First-principles data

Formula  Symmetry  Functional  Conventional cell volume (3 atoms) [Å³]
Ba$_2$Rh  P$\bar{3}$m1, trigonal  DFT-LDA  112.6